Within r2SCAN with HSE06 band edges, Rh vacancy in NbRhGe (space group F-43m) (in the growth that favours it most) is found to have a formation energy (EF = Eg/2) of 1.87 eV.
orthorhombic MnCrO4 (space group Cmcm) was studied in HSE06, where its magnitude of the largest Mn magnetic moment within atomic spheres equals 4.09 μB and its magnitude of the largest Cr magnetic moment within atomic spheres equals 0.28 μB.